Computed values

We ran HSE06 on monoclinic Ca1 H1 O12 P3 V2 (P21/c) and found that its magnitude of the largest V magnetic moment within atomic spheres is 1.56 μ_B.
When orthorhombic Li1 O3 Sc2 (Cmmm) is calculated with r2SCAN, the ΔH_f is -3.21 eV/atom.
When tetragonal Cu2 Nb1 Zn1 (P4/mmm) is calculated with r2SCAN, the CIE 1976 lightness is 76, the color coordinate a* is 5, the b* value is -1 and the chroma C* is 5.
We ran r2SCAN on orthorhombic Hf2 Mn3 Nb1 (Amm2) and found that its largest on-site spin moment (sphere-integrated) is 3.25 μ_B.